Formula, Space group, Theory, Result
PtZrHfTe₅S, "Cm, #8", rVV10, cell volume 522.6 Å³; number of formula units Z 2; volume per atom 29.03 Å³
CoMo₃Zr₂, "P6₃/mmc, #194", r²SCAN, conventional cell volume 206.4 Å³; number of formula units Z 2
Ti3Sn, Pm-3n, r²SCAN, unit cell volume 146.3 Å³; number of formula units Z 2
Sn2ZnSeTe2, P3m1, AM05, unit-cell volume 164.2 Å³; number of atoms in the cell 6; volume per atom 27.37 Å³
copper monoxide, "P4₂/mmc, #131", r2SCAN+U+rVV10, volume of the unit cell 42.76 Å³; number of formula units Z 2
wurtzite boron monophosphide, -, GFN1-xTB (tight binding), unit cell volume (4 atoms) 47.93 Å³
Al₂YLaO₆, "Imm2, #44", revTPSS, unit-cell volume (Z = 2) 211.9 Å³
MgYZn2Pb, I-4m2, HSEsol, volume of the unit cell 211.7 Å³; number of atoms in the cell 10